DFT results

1. baddeleyite-type HfO2, S–H defect pair (S_O–H_i): PBE0 (remark: S_O–H_i(+5) may not be converged; a level of S_O–H_i may be missing) (5+/3+) level relative to the valence band maximum 1.59 eV
2. C13H11ClCuN3 in Cmc2_1, orthorhombic, H vacancy (V_H), site 8b, x/a = 0.1, y/b = 0.19, z/c = 0.55: HSE06 (remark: further charges may be stable) (0/-) level relative to the valence band maximum 1.45 eV, (0/-) level's depth below the conduction band minimum 1.02 eV
3. melt-quenched amorphous LaSiO (atomic ratio La:Si:O = 18.2:18.2:63.6), substitutional Zr on the La site (Zr_La), averaged over sites: r2SCAN (remark: the same calculation in HSE06 failed its lab check; a learned potential made the glass) (+/0) level relative to the valence band maximum 4.04 eV, (0/-) level relative to the valence band maximum 4.08 eV, (+/-) level relative to the valence band maximum 4.06 eV
4. Na5Hf2F13 in C2/m, Na vacancy, site 4i at 0.16 0 0.43: r²SCAN with HSE06 band edges (remark: further charges may be stable) (0/-) level relative to the valence band maximum 2.77 eV, (0/-) level's depth below the conduction band minimum 6.25 eV
5. CaSc2S4 in Pnma, orthorhombic, substitutional Li on the Ca site (Li_Ca): DD-RSH-CAM (remark: further charges may be stable) (0/-) level relative to the valence band maximum 0.13 eV, (0/-) level's depth below the conduction band minimum 2.54 eV
6. SbAs3Se6 in P21/m, Ge on As's site, site 2e at 0.91 0.25 0.15: r²SCAN+rVV10 with HSE06 band edges (0/-) level relative to the valence band maximum 0.04 eV, (0/-) level's depth below the conduction band minimum 0.91 eV
7. Cd2ZnSe3 in Imm2, orthorhombic, Cd self-interstitial (Cd_i): r²SCAN+rVV10 with HSE06 band edges (remark: further charges may be stable) (2+/+) level relative to the valence band maximum 1.64 eV, (2+/+) level's depth below the conduction band minimum 0.07 eV, (+/0) level relative to the valence band maximum 1.69 eV, (+/0) level's depth below the conduction band minimum 0.02 eV
8. MgGa2SnAs4 in I-42m, tetragonal, substitutional Tb on the Mg site (Tb_Mg): HSE06 (remark: 4f levels left out) (+/0) level relative to the valence band maximum 1.17 eV, (+/0) level's depth below the conduction band minimum 0.00 eV